{"compound": "PbCdSn2Se4", "space_group": "P2/m", "method": "LAK", "volume of the conventional unit cell [Å³]": 230.5, "number of formula units Z": 1, "volume per atom [Å³]": 28.81}
{"compound": "Au4SiO4", "space_group": "P42/n", "method": "DFT (r2SCAN)", "volume of the conventional unit cell (Z = 2) [Å³]": 266.8}
{"compound": "BiTeS2O", "space_group": "P4/nmm, No. 129", "method": "DFT (r2SCAN)", "volume of the conventional unit cell [Å³]": 209.0, "number of atoms in the cell": 10, "volume per atom [Å³]": 20.90}
{"compound": "Sr2TiSnO6", "space_group": "I4/m, No. 87", "method": "DFT (PBE)", "volume of the conventional unit cell (20 atoms) [Å³]": 259.6}
{"compound": "Ba2Rh3ZnP4", "space_group": "C222", "method": "DFT (r2SCAN)", "volume of the conventional unit cell [Å³]": 402.2, "number of atoms in the cell": 20}
{"compound": "Tl2AgCrCl6", "space_group": "C2/m", "method": "r2SCAN+U+rVV10", "volume of the conventional unit cell [Å³]": 490.6, "number of formula units Z": 2}
{"compound": "Sr2P", "space_group": "R-3m, No. 166", "method": "HSE06+D3(BJ)", "volume of the conventional unit cell (hexagonal axes, 9 atoms) [Å³]": 357.7, "volume per atom [Å³]": 39.75}
{"compound": "Pd6Te", "space_group": "R-3m, No. 166", "method": "DFT (r2SCAN)", "volume of the conventional unit cell (hexagonal axes) [Å³]": 333.9, "number of formula units Z": 3}
{"compound": "Cd5ZnS4Se2", "space_group": "Pmm2, No. 25", "method": "DFT (r2SCAN)", "volume of the conventional unit cell (12 atoms) [Å³]": 305.1}
{"compound": "In2AlNSb2", "space_group": "I-4m2, No. 119", "method": "hybrid DFT (HSE06)", "volume of the conventional unit cell (Z = 2) [Å³]": 305.4}
{"compound": "Sr2IrSi", "space_group": "R3m, No. 160", "method": "DFT (r2SCAN)", "volume of the conventional unit cell (hexagonal axes) [Å³]": 377.0, "number of atoms in the cell": 12}
{"compound": "Pd5NiTe6", "space_group": "P-3m1, No. 164", "method": "DFT (PBE)", "volume of the conventional unit cell [Å³]": 256.7, "number of formula units Z": 1}